Computed values

tetragonal C24H20BNa in I-42m by r2SCAN+rVV10 -> electron effective mass in the ab plane 2.7 m_0, effective electron mass in the c direction 4.7 m_0
orthorhombic CaSc2S4 (calcium scandium sulfide) in Pnma by DFT-r2SCAN -> conduction-band effective mass along b 0.36 m_0, effective electron mass in the c direction 1.1 m_0, a-axis electron effective mass 1.6 m_0
trigonal Ca2GeI6 in P-31m by r2SCAN+rVV10 -> electron effective mass in the ab plane 1.2 m_0, effective electron mass in the c direction 0.73 m_0
Rb2Y2HfSe6 in C2/m by r2SCAN+rVV10 -> conduction-band effective mass along b 0.38 m_0, effective mass of electrons at an angle of 9° to the normal of the (100) plane 0.80 m_0, effective mass of electrons at an angle of 9° to the crystallographic c axis 1.6 m_0
Ge2SeS in R3m by r2SCAN+rVV10 -> electron effective mass in the ab plane 0.33 m_0, effective electron mass in the c direction 0.42 m_0
Na5CoO4 in Pbca by r2SCAN+U -> a-axis electron effective mass 17 m_0
orthorhombic ScWO4 (scandium tungsten oxide) in Cmmm by r2SCAN+U -> a-axis electron effective mass 0.66 m_0, effective electron mass in the c direction 1.3 m_0
triclinic (C4H10O2N)Cl·H2O in P1 by r2SCAN+rVV10 -> effective mass of electrons at an angle of 10° to [101] 5.3 m_0, effective mass of electrons at an angle of 23° to [10−1] 16 m_0, electron effective mass at 16° from the normal to the ac plane 24 m_0
orthorhombic Nd2HfS5 (neodymium hafnium sulfide) in Pnma by DFT-r2SCAN -> conduction-band effective mass along b 0.50 m_0, a-axis electron effective mass 0.69 m_0, effective electron mass in the c direction 0.75 m_0
monoclinic RbGeClF2 in P21/m by r2SCAN+rVV10 -> a-axis electron effective mass 1.2 m_0, conduction-band effective mass along b 2.2 m_0, electron effective mass perpendicular to the ab plane 44 m_0
orthorhombic HoCuS2 (holmium copper sulfide) in Pnma by DFT-r2SCAN -> conduction-band effective mass along b 0.33 m_0, effective electron mass in the c direction 2.7 m_0, a-axis electron effective mass 3.4 m_0
MgNbVO6 in P42nm by DFT-r2SCAN -> electron effective mass in the ab plane 4.0 m_0, effective electron mass in the c direction 1.6 m_0
orthorhombic La3Te4Br in Pnma by r2SCAN+rVV10 -> conduction-band effective mass along b 0.32 m_0, a-axis electron effective mass 0.52 m_0, effective electron mass in the c direction 0.80 m_0
orthorhombic C9H14Cl3HgN in Ama2 by r2SCAN+rVV10 -> a-axis electron effective mass 1.1 m_0, conduction-band effective mass along b 2.5 m_0, effective electron mass in the c direction 2.9 m_0
monoclinic Sr4Ga2O7 (strontium gallium oxide) in P21/c by DFT-r2SCAN -> effective mass of electrons at an angle of 33° to [101] 0.39 m_0, conduction-band effective mass normal to that direction 0.43 m_0
monoclinic C16H9N3O2S2 in P21 by r2SCAN+rVV10 -> effective mass of electrons at an angle of 5° to [101] 4.6 m_0, conduction-band effective mass along b 6.0 m_0, effective mass of electrons at an angle of 14° to [10−1] 22 m_0
monoclinic Ca3Na2Si3O10 in C2/c by DFT-r2SCAN -> electron m* at 14° relative to the a axis 0.47 m_0, me* at 14° from the ab-plane normal 0.50 m_0, conduction-band effective mass along b 0.53 m_0
Li2CeP2 in P-3m1 by DFT-r2SCAN -> electron effective mass in the ab plane 29 m_0, effective electron mass in the c direction 19 m_0
rhombohedral BiScO3 (bismuth scandium oxide) in R-3 by DFT-r2SCAN -> electron effective mass in the ab plane 2.3 m_0, effective electron mass in the c direction 0.39 m_0
rhombohedral CaTiS3O12 in R3c by DFT-r2SCAN -> electron effective mass in the ab plane 8.1 m_0, effective electron mass in the c direction 6.8 m_0
brownmillerite GaMnSr2O5 by r2SCAN+U -> conduction-band effective mass along b 0.38 m_0, effective electron mass in the c direction 0.42 m_0
orthorhombic Cs2MnVSe4 (cesium manganese vanadium selenide) in Fddd by r2SCAN+rVV10 -> a-axis electron effective mass 0.99 m_0, effective electron mass in the c direction 25 m_0
EuY(BO3)2 in R-3 by DFT-r2SCAN -> electron effective mass in the ab plane 15 m_0, effective electron mass in the c direction 28 m_0
AgSbSe2 in C2/c by r2SCAN+rVV10 -> conduction-band effective mass along b 0.24 m_0, effective mass of electrons at an angle of 17° to the normal of the (100) plane 0.35 m_0, effective mass of electrons at an angle of 17° to the crystallographic c axis 0.52 m_0
NaZnMoF6 in P-31c by r2SCAN+U -> electron effective mass in the ab plane 0.61 m_0, effective electron mass in the c direction 0.70 m_0
monoclinic C4H9Li2MoNO9 in C2/m by r2SCAN+U+rVV10 -> effective electron mass in the c direction 11 m_0
tetragonal CuLaOS in P4/nmm by DFT-r2SCAN -> electron effective mass in the ab plane 0.46 m_0, effective electron mass in the c direction 4.1 m_0
YZr3F15 in C2/c by DFT-r2SCAN -> effective mass of electrons at an angle of 17° to the crystallographic c axis 5.5 m_0, effective mass of electrons at an angle of 17° to the normal of the (100) plane 11 m_0, conduction-band effective mass along b 28 m_0
CaZnGeO4 in Cmcm by DFT-r2SCAN -> effective electron mass in the c direction 0.28 m_0, conduction-band effective mass along b 0.38 m_0, a-axis electron effective mass 0.45 m_0
orthorhombic AlCaPO in Pmc21 by DFT-r2SCAN -> a-axis electron effective mass 0.15 m_0, conduction-band effective mass along b 0.81 m_0, effective electron mass in the c direction 0.94 m_0
monoclinic Tl2InPuBr8 (thallium indium plutonium bromide) in P2/m by r2SCAN+rVV10 -> electron effective mass along [10−1] 13 m_0, conduction-band effective mass along b 22 m_0
trigonal Sb4SiTe7 in P-3m1 by r2SCAN+rVV10 -> electron effective mass in the ab plane 0.19 m_0, effective electron mass in the c direction 0.81 m_0